{"formula": "LaMg4Sn2", "sg": "P4_2/mnm", "xc": "r2SCAN meta-GGA", "shear modulus [GPa]": 33, "Young's modulus [GPa]": 81}